SrTiNiP2 (space group I-4m2, no. 119) | r2SCAN | resistivity times mean free path along worst axis 570 ×10⁻¹⁶ Ω m²
Ca3Zn4Ge4 (space group Immm, no. 71) | r2SCAN | resistivity times mean free path along worst axis 117 ×10⁻¹⁶ Ω m²
Sc3Pd12Ga (space group P4/mmm, no. 123) | r2SCAN | resistivity times mean free path along worst axis 20.2 ×10⁻¹⁶ Ω m²
Zr7Ir2Te2 (space group Imm2, no. 44) | r2SCAN | resistivity times mean free path along worst axis 44.0 ×10⁻¹⁶ Ω m²
Pd3Au2Zn (space group Cmmm, no. 65) | r2SCAN | resistivity times mean free path along worst axis 18.6 ×10⁻¹⁶ Ω m²
Mg2Rh5B2As (space group P4/mbm) | r2SCAN | resistivity times mean free path along worst axis 25.8 ×10⁻¹⁶ Ω m²
Ca5Ag2Ge (space group I4/mcm, no. 140) | r2SCAN | resistivity times mean free path along worst axis 47.2 ×10⁻¹⁶ Ω m²
La3Pd4Ag2 (space group C2/m) | r2SCAN | resistivity times mean free path along worst axis 33.9 ×10⁻¹⁶ Ω m²
Sr3Ag2Zn2 (space group C2/m, no. 12) | r2SCAN | resistivity times mean free path along worst axis 37.3 ×10⁻¹⁶ Ω m²
Sc3RuAl3Sn2 (space group P-62m, no. 189) | r2SCAN | resistivity times mean free path along worst axis 50.8 ×10⁻¹⁶ Ω m²
Ta2Nb5W5 (space group C2/m, no. 12) | r2SCAN | resistivity times mean free path along worst axis 10.0 ×10⁻¹⁶ Ω m²
Ag2Se (space group Cmcm) | r2SCAN | resistivity times mean free path along worst axis 314 ×10⁻¹⁶ Ω m²